{"formula": "KAgZrSeS2", "sg": "P21/m", "xc": "DD-RSH-CAM with spin-orbit coupling", "calculated band gap [eV]": 1.46}
{"formula": "Mn2ZnAs2", "sg": "P-3m1", "case": "at the r2SCAN geometry", "xc": "PBE0", "calculated band gap [eV]": 1.71}